r2SCAN+rVV10 run on AlN (11−20) covered by Sn (100) finished: interlayer distance at the interface = 2.39 Å
r2SCAN+rVV10 run on BaSO4 (100) covered by Ag (001) finished: interlayer distance at the interface = 1.96 Å